rhombohedral SnInCu$_4$Mn$_2$ [R$\bar{3}$m] by r2SCAN with spin–orbit coupling -> magneto-crystalline anisotropy energy density K$_{MCA}$ 0.021 MJ/m³, magnetic anisotropy ΔE 0.0078 meV per magnetic atom, magnetization due to electron spin 0.80 T